DFT results

| Compound | Symmetry | System | Method | Remark | Result |
|---|---|---|---|---|---|
| Ba₂SrMg | P4mm, no. 99 | - | DFT-r2SCAN | - | reflectivity (450 nm) 49 %; reflectivity (550 nm) 53 %; reflectivity (633 nm) 59 %; reflectivity (650 nm) 60 % |
| Sc3BiSeTe5 | Cm | -1% biaxial strain in the (100) plane | rVV10 | - | lowest optical-branch frequency at the BZ center (negative for an imaginary mode) 42.75 1/cm |
| Ca₃Zn₄(0 1 0) surface | Immm, no. 71 | film thickness 11.1 Å | DFT-r2SCAN | - | mean nearest-neighbor separation 2.774 Å; film thickness (nucleus to nucleus) 8.771 Å; shortest nearest-neighbor distance 2.474 Å |
| sulfur replacing germanium or silicon at the interface of NiSi₀.₅Ge₀.₅(010) on Si₀.₅Ge₀.₅(001) | - | 1.62 x 10^14 cm^-2 | DFT-r2SCAN | a lone dopant may differ; an idealized interface; this method failed its lab check | energy for Ge-site substitution in the Si₀.₅Ge₀.₅ interior with respect to the main interfacial site 1.56 eV; energy for Si-site substitution in the Si₀.₅Ge₀.₅ interior with respect to the main interfacial site 1.74 eV; E_rel of an interstitial in the Si₀.₅Ge₀.₅ interior vs. the main interface site 1.80 eV; energy at the Ge site in the seventh atomic layer of Si₀.₅Ge₀.₅ relative to the main interface site 1.48 eV; E_rel (replacing Ge, Si₀.₅Ge₀.₅ atomic layer 3, ref. main interface site) 1.01 eV; site energy w.r.t. the main interface site (substituting for Ge, 1st Si₀.₅Ge₀.₅ atomic layer) 0.19 eV |
| Pm3̄m LuPd(110)/P4̄m2 Si₃Ge(112) [diamond structure (110)] | - | - | r2SCAN+rVV10 | this method failed a lab check: work of separation | ideal work of separation 2.56 J/m2 |
| Mn₂Rh₉Cu | P4/mmm, no. 123 | Mn_Cu⁰ defect, supercell size: 48 atoms | DFT-r2SCAN | - | D(E) averaged from about 0.4 eV below to about 0.4 eV above E_F 1.235 states/eV per atom; electron spin polarization in an energy window around E_F 33.24 %; max. atomic spin moment m_s 3.867 μB |
| SrZn₂P₂ | I4/mmm, no. 139 | - | DFT-r2SCAN | - | shortest Zn–P distance 2.46 Å; shortest Sr–P distance 3.29 Å |
| Ti₃Rh₂ | P4/mmm, no. 123 | - | DFT-r2SCAN | - | volume 15.1 Å^3/atom |
| La₄GeS₃ | R3̄m, no. 166 | - | r2SCAN+rVV10 | - | formation energy -2.09 eV/atom |
| BaTe2F10 | C2/c | interstitial F, in the growth that favours it most | r2SCAN+rVV10 with HSE06 band edges | - | defect formation energy at mid-gap 0.52 eV |
| BiGaTeCl₄ | I4̄, no. 82 | - | r2SCAN+rVV10 | - | E_hull 0.0 meV/atom; cohesive energy 3.01 eV/atom; density 4.25 g/cc; heat of formation with spin-orbit effects included -1.072 eV/atom |
| KCuZrTeS₂ | Cmcm, no. 63 | - | r2SCAN+rVV10 | - | DOS(E_F) (with SOC) 0.08 per eV per atom |